r2SCAN gives TiNb4Al [#11] a spectral width of the hyperbolic regime of 0.00 eV and an average imaginary part of the interband relative permittivity (800–2500 nm) of 61. r2SCAN+rVV10 predicts that C4H6CdClN2O4P [#2] (remark: without LO-TO splitting) has a highest Γ-point phonon frequency of 3469 cm⁻¹. r2SCAN predicts that Sc2IrZn [#225] has a scandium 3d density of states at the Fermi energy per eV per scandium atom of 0.55, an iridium 5d density of states at the Fermi energy per eV per iridium atom of 0.27 and a zinc 3d density of states at the Fermi energy per eV per zinc atom of 0.015. r2SCAN predicts that Y2Pd4P3 [#119] has an electrical resistivity at 300 K of 68.0 μΩ cm. r2SCAN predicts that ZrTi2Ga [#10] has a ΔE_f of -0.31 eV/atom. r2SCAN predicts that CrFePd14 [#123] has a free-carrier plasma frequency of 4.60 eV, an rms band velocity at the Fermi level of 3.27 ×10⁵ m/s, a figure of merit ρ_0λ of 9.47 ×10⁻¹⁶ Ω m², a minimum plasma frequency of 4.24 eV, a maximum Drude plasma frequency of 4.77 eV and a product of bulk resistivity and mean free path (ρ_0λ) along the optimal axis of 8.92 ×10⁻¹⁶ Ω m². r2SCAN+rVV10 shifted to the HSE06 gap predicts that AgAsSe3F6 [#12] has a refractive index at 589 nm approximately along c* of 2.02, an index of refraction for b-polarized light (589 nm) of 2.10 and a refractive index for 589 nm light polarised at an angle of 7° to the a-axis of 2.23. r2SCAN+rVV10 predicts that calcium metavanadate [#64] has a density ρ of 3.18 g/cm^3, an energy above the lowest-energy combination of other phases of 6 meV atom⁻¹ and a cohesive energy E_c of 6.06 eV/atom. r2SCAN gives MgMnIr2 [P4/mmm] a N(E_F) of 0.42 per eV per atom. r2SCAN predicts that ZnAl5S8 [F-43m] has an average Bader charge of Zn of 0.96 e, an average Bader charge of Al of 2.31 e and an average Bader charge of S of -1.57 e. r2SCAN+rVV10 predicts that melt-quenched amorphous aluminum titanium tellurium oxide (Al0.72Ti0.15Te0.13O1.64) (remark: a learned potential made the glass; this method failed its lab check; its conductivities tend to be low) has an Allen–Feldman (AF) thermal conductivity at room temperature of 1.14 W/mK and a thermal diffusivity κ/(ρc) at room temperature of 0.479 mm²/s. r2SCAN+rVV10 gives LiNbO2(0001) (P6_3/mmc) grown on Ta3N5(001) (Cmcm) a work of separation of 1.99 J/m2, a smallest cross-interface atomic separation of 1.91 Å and an interfacial dipole shift of -2.27 eV.